ZnScInTe3 [Cmcm] by r²SCAN+rVV10 -> volume of the unit cell 689.5 Å³, number of atoms in the cell 24
In2 N4 Sc1 Y1 [R3m, #160] by PBEsol -> volume of the unit cell (hexagonal axes) 607.0 Å³, number of formula units Z 6, volume per atom 12.65 Å³